At the DFT (r2SCAN) level, NaC4N3 (P-1) shows a sodium electric field gradient (Vzz) of 0.60 ×10²¹ V/m², a Na quadrupolar asymmetry parameter ηQ of 0.93, a modulus of the sodium nuclear quadrupole coupling e²Qq/h of 1.50 MHz and a highest NQR transition frequency for Na of 0.851 MHz.
According to DFT (r2SCAN), RhIrPt14 (Amm2) has a ⟨V_Bader⟩(Rh) of 13.4 Å3, a ⟨V_Bader⟩(Ir) of 15.1 Å3 and a ⟨V_Bader⟩(Pt) of 15.3 Å3.
According to DFT (r2SCAN), Rh₅Ti (Cmmm, orthorhombic) (uniaxial [001] strain of -2%) has a wavenumber of the lowest-lying optical phonon at the Brillouin zone centre (negative if imaginary) of 130.9 cm-1.
According to r2SCAN+rVV10, copper sulfate (Pnma, orthorhombic) has a Cu spin moment of 0.71 Bohr magnetons. Experiment gives CuSO4 (Pnma) an ordered moment of 0.83 μB (for Cu, 4.2 K).
At the r2SCAN with HSE06 band edges level, F on O's site in ErMoO4Cl (C2/m) (site 8j at 0.2 0.31 0.15, in the growth that favours it most) shows a midgap formation energy of 0.82 eV.
According to DFT (r2SCAN), TlPtIO6 (P312) has an oxygen electric field gradient (Vzz) of -15.3 ×10²¹ V/m², an O quadrupolar asymmetry parameter ηQ of 0.66, a modulus of the oxygen nuclear quadrupole coupling e²Qq/h of 9.49 MHz and a highest NQR transition frequency for O of 2.66 MHz.
At the r2SCAN+rVV10 level, C₁₁H₂₁O₂P (P1̄, triclinic) shows a heat of formation of -0.2 eV/atom.
According to r2SCAN+rVV10, C₁₃H₁₆O₃ (P2₁, monoclinic) has an average Bader charge of C of 0.18 e, an average Bader charge of H of 0.08 e and an average Bader charge of O of -1.19 e.